crystal; space group; case; method; remark; result
Rb2Pt(CN)4; Imma; O on N's site, site 8i at 0.22 0.25 0.97; r2SCAN with HSE06 band edges; -; "E_ZPL (hole capture, initial charge 0) 2.46 eV; relaxation energy for hole capture in charge state 0 0.47 eV; avg. phonon energy (h⁺ capture at q = 0) 126 meV; classical hole capture barrier (q = 0) 2.09 eV; emission maximum assuming radiative hole capture by a center of charge 0 1.99 eV"
clinopyroxene ZnCaGe2O6; C2/c, #15; Eu(Ca); r2SCAN with HSE06 band edges; -; "E_ZPL (hole capture, initial charge 0) 3.00 eV; relaxation energy for hole capture in charge state 0 0.65 eV; avg. phonon energy (h⁺ capture at q = 0) 53 meV; S (Huang–Rhys, lower bound) for h⁺ capture at q = 0 12.2; classical hole capture barrier (q = 0) 2.13 eV; emission maximum assuming radiative hole capture by a center of charge 0 2.35 eV"
MgSiP2; Pna21; Si on Mg's site; r2SCAN with HSE06 band edges; further charges may be stable; "E_ZPL (hole capture, initial charge +1) 1.30 eV; relaxation energy for hole capture in charge state +1 0.29 eV; avg. phonon energy (h⁺ capture at q = +1) 35 meV; S (Huang–Rhys, lower bound) for h⁺ capture at q = +1 8.4; classical hole capture barrier (q = +1) 0.86 eV; emission maximum assuming radiative hole capture by a center of charge +1 1.00 eV"
Bi3ScO6; R-3; interstitial Sc; r2SCAN with HSE06 band edges; further charges may be stable; "E_ZPL (hole capture, initial charge +1) 1.96 eV; relaxation energy for hole capture in charge state +1 0.74 eV; emission maximum assuming radiative hole capture by a center of charge +1 1.22 eV; luminescence band width at 300 K for capture of a hole by the defect with charge +1 0.51 eV"
Zr3Ba4O10; I4/mmm, #139; V(Zr), site 4e at 0 0 0.14; r2SCAN with HSE06 band edges; further charges may be stable; "zero-phonon line (ZPL) for electron capture at q = -3 2.80 eV; Franck–Condon shift for electron capture at charge -3 0.83 eV; mean phonon energy Eph for capture of an electron by the -3 charge state 38 meV; Huang–Rhys factor S (lower bound, electron capture, q = -3) 21.7; classical activation energy for non-radiative electron capture by a centre of charge -3 1.16 eV; PL peak position for radiative electron capture by the -3 charge state 1.97 eV"
forsterite (Mg2SiO4); Pnma, #62; V(O), site 8d at 0.16 0.53 0.28; r2SCAN with HSE06 band edges; further charges may be stable; "zero-phonon line (ZPL) for electron capture at q = +1 3.42 eV; Franck–Condon shift for electron capture at charge +1 1.44 eV; mean phonon energy Eph for capture of an electron by the +1 charge state 72 meV; Huang–Rhys factor S (lower bound, electron capture, q = +1) 19.9; classical activation energy for non-radiative electron capture by a centre of charge +1 0.68 eV; PL peak position for radiative electron capture by the +1 charge state 1.98 eV"
Cd4OS3; Pmn2_1, #31; N(O); r2SCAN with HSE06 band edges; -; "E_ZPL (hole capture, initial charge -1) 0.98 eV; relaxation energy for hole capture in charge state -1 0.28 eV; avg. phonon energy (h⁺ capture at q = -1) 25 meV; S (Huang–Rhys, lower bound) for h⁺ capture at q = -1 11.0; classical hole capture barrier (q = -1) 0.44 eV; emission maximum assuming radiative hole capture by a center of charge -1 0.70 eV"
YAG (Al5Y3O12); -; Ti(Al), site 16a at 0 0 0; r2SCAN with HSE06 band edges; -; "E_ZPL (hole capture, initial charge 0) 4.53 eV; relaxation energy for hole capture in charge state 0 1.17 eV; avg. phonon energy (h⁺ capture at q = 0) 79 meV; S (Huang–Rhys, lower bound) for h⁺ capture at q = 0 14.8; emission maximum assuming radiative hole capture by a center of charge 0 3.36 eV"
K2TeI6; P21/c; Sr on K's site; r2SCAN+rVV10 with HSE06 band edges; further charges may be stable; "E_ZPL (hole capture, initial charge 0) 1.39 eV; relaxation energy for hole capture in charge state 0 0.66 eV; avg. phonon energy (h⁺ capture at q = 0) 9 meV; S (Huang–Rhys, lower bound) for h⁺ capture at q = 0 70.3; classical hole capture barrier (q = 0) 0.20 eV; emission maximum assuming radiative hole capture by a center of charge 0 0.72 eV"
SnHfSi2O7; C2, #5; In(Sn); r2SCAN with HSE06 band edges; -; "E_ZPL (hole capture, initial charge -1) 2.20 eV; relaxation energy for hole capture in charge state -1 1.35 eV; avg. phonon energy (h⁺ capture at q = -1) 52 meV; S (Huang–Rhys, lower bound) for h⁺ capture at q = -1 25.8; classical hole capture barrier (q = -1) 0.14 eV; emission maximum assuming radiative hole capture by a center of charge -1 0.86 eV"
rock-salt PbTe; Fm-3m, #225; O(Te); r2SCAN+rVV10 with HSE06 band edges; -; "E_ZPL (hole capture, initial charge -2) 0.80 eV; relaxation energy for hole capture in charge state -2 0.40 eV; avg. phonon energy (h⁺ capture at q = -2) 10 meV; S (Huang–Rhys, lower bound) for h⁺ capture at q = -2 40.2; classical hole capture barrier (q = -2) 0.10 eV; emission maximum assuming radiative hole capture by a center of charge -2 0.40 eV"
YCaLiBr6; P-31c, #163; V(Li); r2SCAN+rVV10 with HSE06 band edges; further charges may be stable; "zero-phonon line (ZPL) for electron capture at q = 0 3.94 eV; Franck–Condon shift for electron capture at charge 0 1.22 eV; mean phonon energy Eph for capture of an electron by the 0 charge state 20 meV; Huang–Rhys factor S (lower bound, electron capture, q = 0) 62.3; classical activation energy for non-radiative electron capture by a centre of charge 0 1.52 eV; PL peak position for radiative electron capture by the 0 charge state 2.72 eV"
K2NiF4-type HfSr2O4; -; O(i); r2SCAN with HSE06 band edges; "further charges may be stable; The perfect crystal gains by a distortion that a defect or a carrier set off in another calculation, so it is probably unstable at 0 K, and these numbers are for the undistorted form"; "zero-phonon line (ZPL) for electron capture at q = 0 2.89 eV; classical activation energy for non-radiative electron capture by a centre of charge 0 0.02 eV"
Se2S; C2; O on S's site; r2SCAN+rVV10 with HSE06 band edges; -; "E_ZPL (hole capture, initial charge -1) 1.57 eV; relaxation energy for hole capture in charge state -1 0.75 eV; avg. phonon energy (h⁺ capture at q = -1) 13 meV; S (Huang–Rhys, lower bound) for h⁺ capture at q = -1 59.3; classical hole capture barrier (q = -1) 0.22 eV; emission maximum assuming radiative hole capture by a center of charge -1 0.82 eV"
2H-Si; -; V(Si); r2SCAN with HSE06 band edges; In silicon so small a cell misses the pairing of the vacancy's bonds, so +1 comes out stable, which it isn't, and in r2SCAN the levels were 0.4 eV off; "zero-phonon line (ZPL) for electron capture at q = 0 0.50 eV; Franck–Condon shift for electron capture at charge 0 0.13 eV; mean phonon energy Eph for capture of an electron by the 0 charge state 32 meV; Huang–Rhys factor S (lower bound, electron capture, q = 0) 4.1; classical activation energy for non-radiative electron capture by a centre of charge 0 0.27 eV; PL peak position for radiative electron capture by the 0 charge state 0.37 eV"
PdCdF6; R-3, #148; V(F); r2SCAN with HSE06 band edges; -; "zero-phonon line (ZPL) for electron capture at q = +1 2.52 eV; Franck–Condon shift for electron capture at charge +1 0.80 eV; mean phonon energy Eph for capture of an electron by the +1 charge state 65 meV; Huang–Rhys factor S (lower bound, electron capture, q = +1) 12.2; classical activation energy for non-radiative electron capture by a centre of charge +1 0.92 eV; PL peak position for radiative electron capture by the +1 charge state 1.72 eV"
CaFe2O4-type Al2MgO4; -; O(i); r2SCAN with HSE06 band edges; further charges may be stable; "E_ZPL (hole capture, initial charge -2) 4.06 eV; relaxation energy for hole capture in charge state -2 2.14 eV; avg. phonon energy (h⁺ capture at q = -2) 64 meV; S (Huang–Rhys, lower bound) for h⁺ capture at q = -2 33.2; classical hole capture barrier (q = -2) 0.43 eV; emission maximum assuming radiative hole capture by a center of charge -2 1.92 eV"
zinc-blende GaSb; F-43m, #216; Sb(i); r2SCAN+rVV10 with HSE06 band edges; -; "E_ZPL (hole capture, initial charge -1) 0.71 eV; relaxation energy for hole capture in charge state -1 0.10 eV; avg. phonon energy (h⁺ capture at q = -1) 19 meV; S (Huang–Rhys, lower bound) for h⁺ capture at q = -1 5.1; classical hole capture barrier (q = -1) 0.93 eV; emission maximum assuming radiative hole capture by a center of charge -1 0.61 eV"
Sc2CaO4; Cmcm, #63; V(Sc); r2SCAN with HSE06 band edges; further charges may be stable; "zero-phonon line (ZPL) for electron capture at q = -2 2.65 eV; Franck–Condon shift for electron capture at charge -2 1.09 eV; mean phonon energy Eph for capture of an electron by the -2 charge state 58 meV; Huang–Rhys factor S (lower bound, electron capture, q = -2) 18.8; classical activation energy for non-radiative electron capture by a centre of charge -2 0.55 eV; PL peak position for radiative electron capture by the -2 charge state 1.55 eV"
SrZr4(PO4)6; R-3; Sr vacancy; r2SCAN with HSE06 band edges; further charges may be stable; "zero-phonon line (ZPL) for electron capture at q = -1 4.56 eV; Franck–Condon shift for electron capture at charge -1 1.53 eV; mean phonon energy Eph for capture of an electron by the -1 charge state 80 meV; Huang–Rhys factor S (lower bound, electron capture, q = -1) 19.1; classical activation energy for non-radiative electron capture by a centre of charge -1 1.49 eV; PL peak position for radiative electron capture by the -1 charge state 3.02 eV"
MoSeS; P-3m1; Ni on Mo's site; r2SCAN+rVV10 with HSE06 band edges; further charges may be stable; "zero-phonon line (ZPL) for electron capture at q = 0 0.77 eV; Franck–Condon shift for electron capture at charge 0 0.07 eV; PL peak position for radiative electron capture by the 0 charge state 0.70 eV; full width at half maximum of the emission band at 300 K for electron capture at charge 0 0.14 eV"
ZnSc2S4; Fd-3m; V on Zn's site; r2SCAN with HSE06 band edges; further charges may be stable; "zero-phonon line (ZPL) for electron capture at q = +2 1.39 eV; Franck–Condon shift for electron capture at charge +2 0.39 eV; mean phonon energy Eph for capture of an electron by the +2 charge state 44 meV; Huang–Rhys factor S (lower bound, electron capture, q = +2) 8.9; classical activation energy for non-radiative electron capture by a centre of charge +2 0.65 eV; PL peak position for radiative electron capture by the +2 charge state 1.00 eV"
GaIn7P8; F-43m, #216; V(Ga); r2SCAN+rVV10 with HSE06 band edges; further charges may be stable; "zero-phonon line (ZPL) for electron capture at q = -2 0.72 eV; Franck–Condon shift for electron capture at charge -2 0.13 eV; mean phonon energy Eph for capture of an electron by the -2 charge state 22 meV; PL peak position for radiative electron capture by the -2 charge state 0.59 eV"
In2Ag2SeS3; C2, #5; Ni(In); r2SCAN+rVV10 with HSE06 band edges; -; "E_ZPL (hole capture, initial charge -1) 0.82 eV; relaxation energy for hole capture in charge state -1 0.16 eV; avg. phonon energy (h⁺ capture at q = -1) 21 meV; S (Huang–Rhys, lower bound) for h⁺ capture at q = -1 7.4; classical hole capture barrier (q = -1) 0.68 eV; emission maximum assuming radiative hole capture by a center of charge -1 0.66 eV"
Ag2SO3; P2_1/c, #14; F(O), site 4e at 0.35 0.22 0.78; r2SCAN with HSE06 band edges; -; "zero-phonon line (ZPL) for electron capture at q = +1 1.89 eV; classical activation energy for non-radiative electron capture by a centre of charge +1 0.02 eV"
CdMg2S3; Fdd2, #43; V(Cd); r2SCAN with HSE06 band edges; further charges may be stable; "zero-phonon line (ZPL) for electron capture at q = -1 1.47 eV; Franck–Condon shift for electron capture at charge -1 0.60 eV; mean phonon energy Eph for capture of an electron by the -1 charge state 36 meV; Huang–Rhys factor S (lower bound, electron capture, q = -1) 16.7; classical activation energy for non-radiative electron capture by a centre of charge -1 0.31 eV; PL peak position for radiative electron capture by the -1 charge state 0.87 eV"
Mg3HgS4; Pmn21; Mg vacancy, site 4b at 0.25 0.67 0.0; r2SCAN with HSE06 band edges; further charges may be stable; "zero-phonon line (ZPL) for electron capture at q = -1 1.46 eV; Franck–Condon shift for electron capture at charge -1 0.70 eV; mean phonon energy Eph for capture of an electron by the -1 charge state 28 meV; Huang–Rhys factor S (lower bound, electron capture, q = -1) 25.2; classical activation energy for non-radiative electron capture by a centre of charge -1 0.20 eV; PL peak position for radiative electron capture by the -1 charge state 0.75 eV"
BaGaBO3F2; P6_3/m, #176; N(O); r2SCAN with HSE06 band edges; further charges may be stable; "zero-phonon line (ZPL) for electron capture at q = 0 4.02 eV; Franck–Condon shift for electron capture at charge 0 1.50 eV; mean phonon energy Eph for capture of an electron by the 0 charge state 80 meV; Huang–Rhys factor S (lower bound, electron capture, q = 0) 18.8; classical activation energy for non-radiative electron capture by a centre of charge 0 1.06 eV; PL peak position for radiative electron capture by the 0 charge state 2.52 eV"
K3Ag3As2; R-3m; Gd on Ag's site; r2SCAN+rVV10 with HSE06 band edges; -; "E_ZPL (hole capture, initial charge 0) 1.14 eV; relaxation energy for hole capture in charge state 0 0.14 eV; emission maximum assuming radiative hole capture by a center of charge 0 1.00 eV; luminescence band width at 300 K for capture of a hole by the defect with charge 0 0.20 eV"
cubic perovskite MgKF3; -; Mg(K); r2SCAN with HSE06 band edges; -; "E_ZPL (hole capture, initial charge 0) 7.53 eV; relaxation energy for hole capture in charge state 0 1.89 eV; avg. phonon energy (h⁺ capture at q = 0) 40 meV; S (Huang–Rhys, lower bound) for h⁺ capture at q = 0 46.9; classical hole capture barrier (q = 0) 4.20 eV; emission maximum assuming radiative hole capture by a center of charge 0 5.64 eV"
beta-V2Mg2O7; -; Si(V), site 2i at 0.36 0.29 0.86; r2SCAN with HSE06 band edges; -; "zero-phonon line (ZPL) for electron capture at q = 0 2.56 eV; Franck–Condon shift for electron capture at charge 0 1.05 eV; mean phonon energy Eph for capture of an electron by the 0 charge state 66 meV; Huang–Rhys factor S (lower bound, electron capture, q = 0) 15.9; classical activation energy for non-radiative electron capture by a centre of charge 0 0.53 eV; PL peak position for radiative electron capture by the 0 charge state 1.50 eV"
C10H18N2O8Zn; P2_1/c, #14; V(H), site 4e at 0.16 0.24 0.94; r2SCAN+rVV10 with HSE06 band edges; -; "E_ZPL (hole capture, initial charge -1) 3.14 eV; relaxation energy for hole capture in charge state -1 1.23 eV; avg. phonon energy (h⁺ capture at q = -1) 114 meV; classical hole capture barrier (q = -1) 0.75 eV; emission maximum assuming radiative hole capture by a center of charge -1 1.91 eV; luminescence band width at 300 K for capture of a hole by the defect with charge -1 0.89 eV"